Simulation summary

| Formula | Symmetry | Functional | Result |
|---|---|---|---|
| La2MgSn2 | P4/mbm | r²SCAN | unit cell volume 303.6 Å³; number of atoms in the cell 10; volume per atom 30.36 Å³ |
| BiInSb2Se6 | Cm | MACE-MPA-0+D3(BJ) (machine-learned potential) | unit-cell volume (20 atoms) 528.1 Å³; volume per atom 26.41 Å³ |